r2SCAN+rVV10 predicts that Sr2MgBiSb in Cmc2_1, no. 36 has an electron mass (along a) of 0.14 m_e, an electron mass (along c) of 0.73 m_e and an electron mass (along b) of 0.81 m_e.

r2SCAN+rVV10 gives Rb2ZrTeS2 in Cmcm, no. 63 an electron mass (along c) of 0.31 m_e, an electron mass (along a) of 2.6 m_e and an electron mass (along b) of 6.5 m_e.

r2SCAN+rVV10 gives C15H13N3 in P2_1, no. 4 an electron mass (along b) of 3.1 m_e, an electron mass (at 4° from the normal to the bc plane) of 3.7 m_e and an electron mass (at 4° from c) of 8.2 m_e.

r2SCAN predicts that Sr4CdF10 in I4/m has an electron mass (in the ab plane) of 0.69 m_e and an electron mass (along c) of 0.63 m_e.

r2SCAN+rVV10 gives C9H14Cl2OTi in P2_1, no. 4 an electron mass (at 13° from a) of 26 m_e, an electron mass (along b) of 28 m_e and an electron mass (at 13° from the normal to the ab plane) of 40 m_e.

r2SCAN+U predicts that BaAgNiF6 in C2, no. 5 has an electron mass (at 16° from the normal to the ab plane) of 38 m_e and an electron mass (along b) of 50 m_e.

r2SCAN+U gives Li3V5O8 in C2/m, no. 12 an electron mass (along b) of 0.30 m_e and an electron mass (along c) of 1.7 m_e.

r2SCAN gives LiZnF3 in R3c, no. 161 an electron mass (in the ab plane) of 0.57 m_e and an electron mass (along c) of 0.54 m_e.

r2SCAN gives ZrB12H12 in C2/c, no. 15 an electron mass (along b) of 0.33 m_e and an electron mass (along a) of 2.0 m_e.

r2SCAN predicts that La2PtO2 in I4/mmm, no. 139 has an electron mass (in the ab plane) of 0.39 m_e and an electron mass (along c) of 11 m_e.

r2SCAN+rVV10 gives ordered GeSe0.25S0.75 in P-1, no. 2 an electron mass (normal to the ab plane) of 0.17 m_e, an electron mass (at 35° from b) of 0.66 m_e and an electron mass (at 37° from the normal to the bc plane) of 0.91 m_e.

r2SCAN+rVV10 gives SrLa2Te4 in Imma, no. 74 an electron mass (along b) of 0.33 m_e, an electron mass (along a) of 0.33 m_e and an electron mass (along c) of 1.7 m_e.

r2SCAN+U predicts that Co3(AsO4)2 in P2_1/c, no. 14 has an electron mass (at 2° from c) of 0.42 m_e and an electron mass (across that direction) of 0.39 m_e.

r2SCAN+rVV10 predicts that Sn2Te5 in C2/m, no. 12 has an electron mass (at 15° from the normal to the bc plane) of 0.082 m_e, an electron mass (along b) of 0.26 m_e and an electron mass (at 15° from c) of 0.45 m_e.

r2SCAN+U gives AgMoF6 in P-1, no. 2 an electron mass (at 5° from b) of 5.4 m_e, an electron mass (at 24° from [10−1]) of 12 m_e and an electron mass (at 10° from the normal to the bc plane) of 26 m_e.

r2SCAN gives Ba4YSbO8 in Cmmm, no. 65 an electron mass (along a) of 0.49 m_e, an electron mass (along c) of 0.50 m_e and an electron mass (along b) of 0.80 m_e.

r2SCAN gives MgAs2O4 in P4_2/mbc, no. 135 an electron mass (in the ab plane) of 1.3 m_e and an electron mass (along c) of 0.91 m_e.

r2SCAN gives CmIrH6 in R-3m, no. 166 an electron mass (in the ab plane) of 1.4 m_e and an electron mass (along c) of 2.6 m_e.

r2SCAN gives Na2SiO3 in Cmc2_1, no. 36 an electron mass (along b) of 0.47 m_e, an electron mass (along c) of 0.49 m_e and an electron mass (along a) of 0.49 m_e.

r2SCAN+rVV10 predicts that Na2ScBr5 in Cmcm, no. 63 has an electron mass (along a) of 1.6 m_e, an electron mass (along b) of 5.7 m_e and an electron mass (along c) of 12 m_e.

r2SCAN+U+rVV10 gives MnFeCl4 in C2/m, no. 12 an electron mass (along b) of 0.90 m_e and an electron mass (along a) of 7.4 m_e.

r2SCAN+rVV10 gives K2Sc2ZrS6 in C2/m an electron mass (along b) of 0.62 m_e, an electron mass (along a) of 0.63 m_e and an electron mass (normal to the ab plane) of 1.8 m_e.

r2SCAN gives SrSnO3 in C2/m, no. 12 an electron mass (along a) of 0.33 m_e, an electron mass (along b) of 0.35 m_e and an electron mass (normal to the ab plane) of 0.40 m_e.

r2SCAN+rVV10 gives KCuOsCl6 in C2, no. 5 an electron mass (at 4° from the normal to the bc plane) of 7.4 m_e, an electron mass (at 4° from c) of 12 m_e and an electron mass (along b) of 33 m_e.

r2SCAN+rVV10 gives Ag2Hg7P8I6 in C2/m, no. 12 an electron mass (along b) of 0.39 m_e, an electron mass (at 19° from the normal to the ab plane) of 0.42 m_e and an electron mass (at 19° from a) of 1.8 m_e.

r2SCAN predicts that CsCaPO4 in P2_1/m, no. 11 has an electron mass (at 8° from the normal to the bc plane) of 0.46 m_e, an electron mass (along b) of 0.50 m_e and an electron mass (at 8° from c) of 0.60 m_e.

r2SCAN predicts that Li3AlBi2 in Ibam, no. 72 has an electron mass (along b) of 0.28 m_e, an electron mass (along a) of 0.37 m_e and an electron mass (along c) of 0.54 m_e.

r2SCAN+rVV10 gives GaH2(BH4) in C2/c, no. 15 an electron mass (at 9° from [10−1]) of 0.57 m_e, an electron mass (at 13° from [101]) of 0.73 m_e and an electron mass (along b) of 1.6 m_e.

r2SCAN+rVV10 predicts that UI2F in R3m, no. 160 has an electron mass (in the ab plane) of 0.77 m_e and an electron mass (along c) of 1.9 m_e.

r2SCAN predicts that Cs3KAs2O5 in Cm has an electron mass (at 11° from the normal to the bc plane) of 0.63 m_e, an electron mass (along b) of 1.1 m_e and an electron mass (at 11° from c) of 5.1 m_e.

r2SCAN gives BaLaMnN4 in P21/m an electron mass (along b) of 1.1 m_e, an electron mass (along c) of 1.4 m_e and an electron mass (normal to the bc plane) of 7.4 m_e.

r2SCAN+U gives Sr3Cr2O8 in C2, no. 5 an electron mass (at 2° from a) of 4.6 m_e, an electron mass (at 2° from the normal to the ab plane) of 10 m_e and an electron mass (along b) of 11 m_e.